PtS6Si2 (space group P-31m, no. 162), temperature: 300
functional: Boltzmann equation in r2SCAN+rVV10
mean lattice thermal conductivity in r2SCAN with dispersion forces at 300 K: 26.7 W/(m K)
lattice thermal conductivity in its worst direction at 300 K by the Boltzmann equation in r2SCAN: 2.44 W/(m K)
ratio of the best direction's lattice thermal conductivity to the worst's at 300 K by the Boltzmann equation in r2SCAN: 15.91
mean width of the phonons, as a share of their frequency, at 300 K by the Boltzmann equation in r2SCAN: 0.55 %
share of the lattice thermal conductivity that is tunnelling between modes at 300 K by the Boltzmann equation in r2SCAN: 0.49 %